Computed values

Formula	Functional	Remark	Result
film of α-Li₂O(111) on cubic CoAl₂O₄(111)	r2SCAN+rVV10	-	work per unit area to separate the interface into two free surfaces 1.22 J m-2; smallest cross-interface atomic separation 1.77 angstrom; interface dipole (ID) -2.77 eV
film of InSe(0001) (P6₃/mmc) on tetragonal SrHCl(001)	r2SCAN+rVV10	-	work per unit area to separate the interface into two free surfaces 0.177 J m-2; smallest cross-interface atomic separation 3.41 angstrom; interface dipole (ID) -0.169 eV
I41/a BaWO4(001) on Fm-3m NaCl(100)	r2SCAN+rVV10	-	work per unit area to separate the interface into two free surfaces 0.607 J m-2; smallest cross-interface atomic separation 2.30 angstrom; interface dipole (ID) 0.245 eV
film of cubic Cu₃NbS₄(110) on tetragonal CuInS₂(110)	r2SCAN+rVV10	-	work per unit area to separate the interface into two free surfaces 0.738 J m-2; smallest cross-interface atomic separation 2.19 angstrom
F-43m InSb(111)A on P63/mmc MoTe2(0001)	r2SCAN+rVV10	-	work per unit area to separate the interface into two free surfaces 0.33 J m-2; smallest cross-interface atomic separation 3.55 angstrom
film of cubic ThN(100) on cubic MgS(100)	r2SCAN+rVV10	this method failed a lab check: work of separation	work per unit area to separate the interface into two free surfaces 1.72 J m-2
film of cubic SrMg(111) on hexagonal Ti₂AlC(0001)	r2SCAN+rVV10	-	work per unit area to separate the interface into two free surfaces 2.24 J m-2; smallest cross-interface atomic separation 2.96 angstrom; contact potential difference -1.84 eV
P4/mmm TiAl(101) on Cmc21 Ag5SbS4(110)	r2SCAN+rVV10	this method failed a lab check: work of separation	work per unit area to separate the interface into two free surfaces 2.34 J m-2
film of monoclinic HgCdO₂(100) on orthorhombic SrGd₂O₄(001)	r2SCAN+rVV10	-	work per unit area to separate the interface into two free surfaces 1.19 J m-2; smallest cross-interface atomic separation 2.16 angstrom; interface dipole (ID) -0.0272 eV
Pm-3m TmIn3(110) on I-42d AgInTe2(110)	r2SCAN+rVV10	this method failed a lab check: work of separation	work per unit area to separate the interface into two free surfaces 1.33 J m-2
Re(0001) on HfSiO₄(100) (zircon structure)	r2SCAN+rVV10	this method failed a lab check: a work of adhesion's change between two substrates	reversible work per unit area to separate the interface into two free surfaces 1.12 J m-2; adhesion work (no more than twice the surface energy of the metal) 1.12 J m-2; wetting angle 131 degrees
film of cubic RuAl(100) on tetragonal Cu₂CdGeSe₄(001)	r2SCAN+rVV10	this method failed a lab check: work of separation	work per unit area to separate the interface into two free surfaces 3.38 J m-2
film of cubic CuCl(110) on cubic AlP(110)	r2SCAN+rVV10	-	reversible work per unit area to separate the interface into two free surfaces 1.35 J m-2; min. cross-interface atomic distance 2.17 angstrom; interfacial dipole step Δ_dip -0.49 eV
film of tetragonal AlInAs₂(100) [zincblende (110)] on hexagonal YCuO₂(11-22), fit 2	r2SCAN+rVV10	-	work per unit area to separate the interface into two free surfaces 1.41 J m-2; smallest cross-interface atomic separation 1.75 angstrom; interface dipole (ID) 0.707 eV
Na(110) on Sc-terminated ScB₂(0001) (aluminium diboride structure)	r2SCAN+rVV10	-	reversible work per unit area to separate the interface into two free surfaces 1.01 J m-2; adhesion work (no more than twice the surface energy of the metal) 0.53 J m-2; wetting angle 0 degrees; equilibrium interface separation deq 3.13 angstrom
P-6m2 NbN(10-11) on R-3m Ba3V2O8(01-12)	r2SCAN+rVV10	this method failed a lab check: work of separation	work per unit area to separate the interface into two free surfaces 1.49 J m-2
film of NaCl-type KI(110) on cubic BaSnO₃(100), fit 2	r2SCAN+rVV10	-	work per unit area to separate the interface into two free surfaces 0.633 J m-2; smallest cross-interface atomic separation 2.65 angstrom; interface dipole (ID) -0.183 eV
film of cubic KMgF₃(110) on tetragonal BaTiO₃(110), fit 2	r2SCAN+rVV10	-	work per unit area to separate the interface into two free surfaces 2.23 J m-2; smallest cross-interface atomic separation 2.03 angstrom; interface dipole (ID) 0.250 eV
Pmc21 AlInN2(010) [wurtzite (10-10)] on Cm ScAl3N4(010) [wurtzite (11-20)]	r2SCAN+rVV10	-	work per unit area to separate the interface into two free surfaces 1.84 J m-2; smallest cross-interface atomic separation 1.56 angstrom; interface dipole (ID) 0.40 eV
film of cubic CoSi₂(111) on hexagonal ScAl₃C₃(0001)	r2SCAN+rVV10	this method failed a lab check: work of separation	work per unit area to separate the interface into two free surfaces 1.74 J m-2
film of hexagonal Nb₅N₆(0001) on hexagonal AuSn(0001)	r2SCAN+rVV10	-	work per unit area to separate the interface into two free surfaces 1.90 J m-2; smallest cross-interface atomic separation 2.83 angstrom; contact potential difference -0.847 eV
film of trigonal PtSe₂(0001) on MgCu2-type ScNi₂(111), fit 2	r2SCAN+rVV10	-	work per unit area to separate the interface into two free surfaces 3.45 J m-2; smallest cross-interface atomic separation 2.24 angstrom; contact potential difference 1.16 eV
film of B3 AlSb(110) on cubic La₂Hf₂O₇(110)	r2SCAN+rVV10	-	work per unit area to separate the interface into two free surfaces 0.81 J m-2; smallest cross-interface atomic separation 1.76 angstrom; interface dipole (ID) 1.38 eV
Rh(111) on Ga₂O₃(010) (β-gallia structure)	r2SCAN+rVV10	this method failed a lab check: a work of adhesion's change between two substrates	reversible work per unit area to separate the interface into two free surfaces 2.08 J m-2; adhesion work (no more than twice the surface energy of the metal) 2.08 J m-2; wetting angle 103 degrees